Calculations on Al on the Sn site (Al(Sn)) in 2H-SnS2 (No. 164) (growth conditions most conducive to defect formation) with r²SCAN+rVV10 with HSE06 band edges yield a formation energy (charge -1, Fermi level at VBM) of 1.87 eV.

With DFT (r2SCAN), we obtain for Bi1 Pd8 (No. 139) a R at λ = 450 nm of 60 %, a R at λ = 550 nm of 65 %, a R at λ = 633 nm of 68 % and a R at λ = 650 nm of 69 %.

Calculations on F1 Ge1 N1 (No. 36) with r²SCAN+rVV10 shifted to the HSE06 gap yield a n_a(589 nm) of 1.89, an index of refraction along b at a wavelength of 589 nm of 1.70 and an index of refraction for c-polarized light (589 nm) of 1.87.

With DFT-LDA, we obtain for Hf3 Sb1 (No. 221) a calculated VBM–CBM gap of 0.00 eV.

Calculations on Fe1 Hf2 Zn1 (No. 123) with DFT (r2SCAN) yield a spontaneous magnetization of 0.056 T and a spin polarization ratio at the Fermi level of 16 %.

With HSEsol, we obtain for Hf2 Si1 (No. 140) (biaxially strained by +2.4% in the (001) plane, cell otherwise fixed) a lowest Γ-point phonon frequency excluding acoustic modes (imaginary reported as negative) of 99.15 cm-1.

Calculations on Al4 Cu2 Rh1 (No. 139) with DFT (PBEsol) yield a volume of 14.4 A^3/atom.

With r²SCAN+rVV10, we obtain for a film of copper indium sulfide (110) on lanthanum oxyfluoride (100) a work of separation (WoS) of 1.23 J/m2, a shortest interatomic distance across the interface of 2.04 angstrom and an interface dipole barrier of 2.48 eV.